ZnAlSbTe in Cc
functional: r2SCAN+rVV10
unit cell volume (16 atoms): 459.5 Å³

HfTiPd$_6$ in P4/mmm
functional: DFT-r2SCAN
volume of the conventional unit cell: 122.2 Å³
number of formula units Z: 1
volume per atom: 15.27 Å³

Mg$_2$Si in Pnma
functional: SOGGA
cell volume V (Z = 4): 231.2 Å³
volume per atom: 19.27 Å³

Ca4CdO5 in C2/m
functional: DFT-r2SCAN
cell volume V (Z = 2): 472.0 Å³

ScHf$_2$InC in P4/mmm
functional: DFT-r2SCAN
cell volume (Z = 1): 91.55 Å³
volume per atom: 18.31 Å³

Cu$_5$Zn$_4$Al in P4/mmm
functional: DFT-r2SCAN
unit cell volume (Z = 1): 125.2 Å³
volume per atom: 12.52 Å³

SrO$_2$ in Immm
functional: DFT-PBEsol
cell volume V (6 atoms): 89.37 Å³

Zr$_{28}$Ti$_8$In$_8$Pb$_5$SnC$_{20}$Bi$_6$Te in Cm
functional: DFT-r2SCAN
unit-cell volume: 2898 Å³
number of atoms in the cell: 154